Simulation summary

Task: estimate the the study of adsorption in HSE06 (starting from r2SCAN's structures) result for the (0001) facet of calcium zirconium platinum arsenide CaZrPt2As2 (No. 194).
Answer: adsorption energy of H by HSE06 -0.29 eV, adsorption energy of S by HSE06 -1.369 eV and adsorption energy of H less that of S by HSE06 1.08 eV